Computed values

- Tl3BS3 in P21/m, Tl vacancy, site 2e at 0.17 0.25 0.02: r2SCAN with HSE06 band edges (remark: further charges may be stable) 0–0 transition energy for electron capture starting from charge state 0 1.60 eV, lattice relaxation energy for electron capture by the 0 charge state 0.63 eV, mean phonon energy of the q → q − 1 electron-capture transition with q = 0 34 meV, classical electron capture barrier for charge state 0 0.38 eV, emission maximum assuming radiative electron capture by a center of charge 0 0.97 eV, emission bandwidth at 300 K for electron capture by a center of charge 0 0.45 eV
- monoclinic Sr<sub>3</sub>P<sub>14</sub> in P2<sub>1</sub>/c, S dopant on a P site, 4e site (0.43, 0.55, 0.82): r2SCAN with HSE06 band edges (remark: further charges may be stable) ZPL for capture of a valence-band hole (initial charge state 0) 1.51 eV, Franck-Condon shift d<sub>FC</sub> for capture of a hole by a center of charge 0 0.70 eV, average vibrational quantum for hole capture by a center of charge 0 16 meV, lower-bound Huang-Rhys factor for capture of a hole by the defect with charge 0 43.6, classical hole capture barrier from the configuration coordinate diagram (initial charge 0) 0.24 eV, free-to-bound emission peak (radiative hole capture, initial q = 0) 0.81 eV
- trigonal Fr3Lu(PO4)2 in P-3m1, No. 164, substitutional Ca on the Lu site (Ca_Lu): r2SCAN with HSE06 band edges (remark: further charges may be stable) 0–0 transition energy for electron capture starting from charge state 0 4.66 eV, lattice relaxation energy for electron capture by the 0 charge state 1.24 eV, mean phonon energy of the q → q − 1 electron-capture transition with q = 0 72 meV, classical electron capture barrier for charge state 0 2.37 eV, emission maximum assuming radiative electron capture by a center of charge 0 3.42 eV, emission bandwidth at 300 K for electron capture by a center of charge 0 0.75 eV
- orthorhombic NbAgRb<sub>2</sub>S<sub>4</sub> in Fddd, Nb antisite on the Ag site: r2SCAN+rVV10 with HSE06 band edges 0–0 transition energy for electron capture starting from charge state +1 1.85 eV, lattice relaxation energy for electron capture by the +1 charge state 0.24 eV, emission maximum assuming radiative electron capture by a center of charge +1 1.62 eV, emission bandwidth at 300 K for electron capture by a center of charge +1 0.26 eV
- orthorhombic MgSeO<sub>4</sub> in Pnma, Cl dopant on an O site, 4c site (0.12, 0.25, 0.79): r2SCAN with HSE06 band edges (remark: further charges may be stable) ZPL for capture of a valence-band hole (initial charge state -1) 2.92 eV, Franck-Condon shift d<sub>FC</sub> for capture of a hole by a center of charge -1 0.81 eV, average vibrational quantum for hole capture by a center of charge -1 59 meV, classical hole capture barrier from the configuration coordinate diagram (initial charge -1) 1.36 eV, free-to-bound emission peak (radiative hole capture, initial q = -1) 2.11 eV, luminescence band width at 300 K for capture of a hole by the defect with charge -1 0.57 eV
- GeSb4S7 in P21/m, Sn on Sb's site, site 2e at 0.85 0.25 0.45: r2SCAN+rVV10 with HSE06 band edges (remark: further charges may be stable) 0–0 transition energy for electron capture starting from charge state 0 1.25 eV, lattice relaxation energy for electron capture by the 0 charge state 0.52 eV, mean phonon energy of the q → q − 1 electron-capture transition with q = 0 26 meV, Huang–Rhys factor S (lower bound, electron capture, q = 0) 20.0, classical electron capture barrier for charge state 0 0.25 eV, emission maximum assuming radiative electron capture by a center of charge 0 0.73 eV
- tetragonal WSc<sub>2</sub>O<sub>6</sub> in P4<sub>2</sub>/mnm, O vacancy defect, 4f site at (0.29, 0.29, 0): r2SCAN with HSE06 band edges (remark: further charges may be stable) ZPL for capture of a valence-band hole (initial charge state +1) 3.03 eV, Franck-Condon shift d<sub>FC</sub> for capture of a hole by a center of charge +1 0.84 eV, average vibrational quantum for hole capture by a center of charge +1 90 meV, lower-bound Huang-Rhys factor for capture of a hole by the defect with charge +1 9.3, classical hole capture barrier from the configuration coordinate diagram (initial charge +1) 1.44 eV, free-to-bound emission peak (radiative hole capture, initial q = +1) 2.19 eV
- orthorhombic ordered Hg<sub>0.25</sub>Zn<sub>0.75</sub>Te in Pmn2<sub>1</sub>, Zn vacancy defect, Wyckoff site 2a, x = 0, y = 0.83, z = 0.5: r2SCAN+rVV10 with HSE06 band edges 0–0 transition energy for electron capture starting from charge state 0 1.14 eV, lattice relaxation energy for electron capture by the 0 charge state 1.12 eV, mean phonon energy of the q → q − 1 electron-capture transition with q = 0 11 meV, Huang–Rhys factor S (lower bound, electron capture, q = 0) 100.8, classical electron capture barrier for charge state 0 0.00 eV
- Pb4ZrTi3O12 in I4mm, N on O's site, site 8d at 0.25 0 0.82: r2SCAN with HSE06 band edges 0–0 transition energy for electron capture starting from charge state 0 2.60 eV, lattice relaxation energy for electron capture by the 0 charge state 0.99 eV, mean phonon energy of the q → q − 1 electron-capture transition with q = 0 54 meV, Huang–Rhys factor S (lower bound, electron capture, q = 0) 18.2, classical electron capture barrier for charge state 0 0.66 eV, emission maximum assuming radiative electron capture by a center of charge 0 1.61 eV
- hexagonal BaGaBO<sub>3</sub>F<sub>2</sub> in P6<sub>3</sub>/m, F vacancy defect: r2SCAN with HSE06 band edges ZPL for capture of a valence-band hole (initial charge state -1) 4.79 eV, Franck-Condon shift d<sub>FC</sub> for capture of a hole by a center of charge -1 1.79 eV, average vibrational quantum for hole capture by a center of charge -1 54 meV, classical hole capture barrier from the configuration coordinate diagram (initial charge -1) 1.25 eV, free-to-bound emission peak (radiative hole capture, initial q = -1) 3.00 eV, luminescence band width at 300 K for capture of a hole by the defect with charge -1 0.83 eV
- orthorhombic GaScSr<sub>2</sub>S<sub>5</sub> in Cmc2<sub>1</sub>, Ga antisite on the Sc site: r2SCAN with HSE06 band edges 0–0 transition energy for electron capture starting from charge state +1 2.47 eV, lattice relaxation energy for electron capture by the +1 charge state 1.07 eV, mean phonon energy of the q → q − 1 electron-capture transition with q = +1 25 meV, classical electron capture barrier for charge state +1 0.46 eV, emission maximum assuming radiative electron capture by a center of charge +1 1.40 eV, emission bandwidth at 300 K for electron capture by a center of charge +1 0.57 eV
- YAB (YAl<sub>3</sub>B<sub>4</sub>O<sub>12</sub>), Eu dopant on an Y site: r2SCAN with HSE06 band edges ZPL for capture of a valence-band hole (initial charge state -1) 3.94 eV, Franck-Condon shift d<sub>FC</sub> for capture of a hole by a center of charge -1 0.88 eV, average vibrational quantum for hole capture by a center of charge -1 84 meV, lower-bound Huang-Rhys factor for capture of a hole by the defect with charge -1 10.4, classical hole capture barrier from the configuration coordinate diagram (initial charge -1) 2.66 eV, free-to-bound emission peak (radiative hole capture, initial q = -1) 3.06 eV
- Rb2GeS3 in C2/m, Sb on Ge's site: r2SCAN+rVV10 with HSE06 band edges 0–0 transition energy for electron capture starting from charge state +1 1.75 eV, lattice relaxation energy for electron capture by the +1 charge state 0.94 eV, mean phonon energy of the q → q − 1 electron-capture transition with q = +1 34 meV, Huang–Rhys factor S (lower bound, electron capture, q = +1) 28.0, classical electron capture barrier for charge state +1 0.18 eV, emission maximum assuming radiative electron capture by a center of charge +1 0.81 eV
- 2H-WSe<sub>2</sub>, B dopant on a W site: HSE (remark: further charges may be stable) 0–0 transition energy for electron capture starting from charge state 0 0.90 eV, lattice relaxation energy for electron capture by the 0 charge state 0.11 eV, emission maximum assuming radiative electron capture by a center of charge 0 0.80 eV, emission bandwidth at 300 K for electron capture by a center of charge 0 0.18 eV
- 4H-SiC in P6<sub>3</sub>mc, vanadium dopant on a C site, Wyckoff site 2a, x = 0, y = 0, z = 0.19: HSE ZPL for capture of a valence-band hole (initial charge state 0) 1.82 eV, Franck-Condon shift d<sub>FC</sub> for capture of a hole by a center of charge 0 0.31 eV, average vibrational quantum for hole capture by a center of charge 0 80 meV, lower-bound Huang-Rhys factor for capture of a hole by the defect with charge 0 3.8, classical hole capture barrier from the configuration coordinate diagram (initial charge 0) 1.85 eV
- tetragonal ordered ZnGe<sub>0.5</sub>Si<sub>0.5</sub>N<sub>2</sub> in I-4, Ge vacancy defect: r2SCAN with HSE06 band edges (remark: further charges may be stable) 0–0 transition energy for electron capture starting from charge state 0 2.11 eV, lattice relaxation energy for electron capture by the 0 charge state 0.32 eV, mean phonon energy of the q → q − 1 electron-capture transition with q = 0 66 meV, Huang–Rhys factor S (lower bound, electron capture, q = 0) 4.9, emission maximum assuming radiative electron capture by a center of charge 0 1.79 eV
- 2H-AlN, Ti dopant on an Al site: DD-RSH-CAM ZPL for capture of a valence-band hole (initial charge state 0) 3.63 eV, Franck-Condon shift d<sub>FC</sub> for capture of a hole by a center of charge 0 0.93 eV, average vibrational quantum for hole capture by a center of charge 0 89 meV, lower-bound Huang-Rhys factor for capture of a hole by the defect with charge 0 10.4
- Ca4NiO6 in R-3c, interstitial Ca: r2SCAN with HSE06 band edges (remark: further charges may be stable) ZPL for capture of a valence-band hole (initial charge state +1) 1.87 eV, Franck-Condon shift d<sub>FC</sub> for capture of a hole by a center of charge +1 0.72 eV, average vibrational quantum for hole capture by a center of charge +1 55 meV, lower-bound Huang-Rhys factor for capture of a hole by the defect with charge +1 13.2, classical hole capture barrier from the configuration coordinate diagram (initial charge +1) 0.46 eV, free-to-bound emission peak (radiative hole capture, initial q = +1) 1.15 eV
- triclinic Rb<sub>4</sub>Th<sub>2</sub>P<sub>6</sub>Se<sub>18</sub> in P-1, Sb dopant on a Se site, Wyck. 2i, x/a = 0.11, y/b = 0.27, z/c = 0.83: r2SCAN+rVV10 with HSE06 band edges ZPL for capture of a valence-band hole (initial charge state -1) 1.27 eV, Franck-Condon shift d<sub>FC</sub> for capture of a hole by a center of charge -1 0.35 eV, average vibrational quantum for hole capture by a center of charge -1 18 meV, lower-bound Huang-Rhys factor for capture of a hole by the defect with charge -1 19.7, classical hole capture barrier from the configuration coordinate diagram (initial charge -1) 0.60 eV, free-to-bound emission peak (radiative hole capture, initial q = -1) 0.92 eV
- monoclinic Bi<sub>3</sub>AcS<sub>6</sub> in P2<sub>1</sub>/m, Sn dopant on a Bi site, 2e site (0.06, 0.25, 0.16): r2SCAN+rVV10 with HSE06 band edges (remark: further charges may be stable) ZPL for capture of a valence-band hole (initial charge state -1) 1.07 eV, Franck-Condon shift d<sub>FC</sub> for capture of a hole by a center of charge -1 0.45 eV, average vibrational quantum for hole capture by a center of charge -1 24 meV, lower-bound Huang-Rhys factor for capture of a hole by the defect with charge -1 18.8, classical hole capture barrier from the configuration coordinate diagram (initial charge -1) 0.21 eV, free-to-bound emission peak (radiative hole capture, initial q = -1) 0.61 eV
- B6P in R-3m, interstitial H: r2SCAN with HSE06 band edges ZPL for capture of a valence-band hole (initial charge state -1) 1.97 eV, Franck-Condon shift d<sub>FC</sub> for capture of a hole by a center of charge -1 0.16 eV, average vibrational quantum for hole capture by a center of charge -1 162 meV, classical hole capture barrier from the configuration coordinate diagram (initial charge -1) 5.22 eV, free-to-bound emission peak (radiative hole capture, initial q = -1) 1.81 eV, luminescence band width at 300 K for capture of a hole by the defect with charge -1 0.38 eV
- triclinic V<sub>2</sub>Bi<sub>4</sub>O<sub>11</sub> in P-1, vanadium vacancy defect: r2SCAN with HSE06 band edges 0–0 transition energy for electron capture starting from charge state -1 1.91 eV, lattice relaxation energy for electron capture by the -1 charge state 1.57 eV
- K2NiF4-type ZrBa<sub>2</sub>O<sub>4</sub>, Zr self-interstitial: r2SCAN with HSE06 band edges (remark: further charges may be stable) ZPL for capture of a valence-band hole (initial charge state +3) 3.92 eV, Franck-Condon shift d<sub>FC</sub> for capture of a hole by a center of charge +3 1.30 eV, average vibrational quantum for hole capture by a center of charge +3 53 meV, lower-bound Huang-Rhys factor for capture of a hole by the defect with charge +3 24.7, classical hole capture barrier from the configuration coordinate diagram (initial charge +3) 1.32 eV, free-to-bound emission peak (radiative hole capture, initial q = +3) 2.62 eV
- monoclinic Be<sub>2</sub>RbP<sub>3</sub>O<sub>10</sub> in C2/c, Ga dopant on a Be site: r2SCAN with HSE06 band edges ZPL for capture of a valence-band hole (initial charge state -1) 4.73 eV, Franck-Condon shift d<sub>FC</sub> for capture of a hole by a center of charge -1 1.73 eV, average vibrational quantum for hole capture by a center of charge -1 63 meV, classical hole capture barrier from the configuration coordinate diagram (initial charge -1) 1.30 eV, free-to-bound emission peak (radiative hole capture, initial q = -1) 3.00 eV, luminescence band width at 300 K for capture of a hole by the defect with charge -1 0.85 eV